With r2SCAN, we obtain for SrLa2BeO5 in I4/mcm a unit cell volume (36 atoms) of 484.2 Å³.

Calculations on IrTe4 in P2/m with vdW-DF-cx yield a unit cell volume of 137.5 Å³, a number of atoms in the cell of 5 and a volume per atom of 27.50 Å³.

Calculations on Y11Al23Ge2N36 in P1 with r2SCANh yield a unit cell volume (72 atoms) of 884.9 Å³.

With PBE, we obtain for wurtzite cadmium sulfide a unit cell volume of 104.4 Å³ and a number of formula units Z of 2.